- BaCoIn3 (space group Pm-3m): DFT-r2SCAN volume per atom 25.5 A^3/atom
- FrK2Ag3Bi2 (space group R-3m): r2SCAN shifted to the HSE06 gap + SOC static index of refraction (electronic only) 3.11, high-frequency relative permittivity 9.69, index of refraction n for 589 nm light 4.17, zero-frequency electronic birefringence Δn(0) 0.124, refractive-index anisotropy at 589 nm 0.370, direct absorption onset at α = 1 μm⁻¹ 1.20 eV